DFT results

With DFT (r2SCAN), we obtain for TmPtScO5 [P3m1] a unit cell volume of 759.7 Å³ and a number of formula units Z of 8.